First-principles data

compound  symmetry  method  result
Fe  I4/mmm  PBEsol  unit cell volume (2 atoms) 20.31 Å³
PtRb2Te2  #71  SevenNet-l3i5 (machine-learned potential)  unit cell volume (Z = 2) 362.8 Å³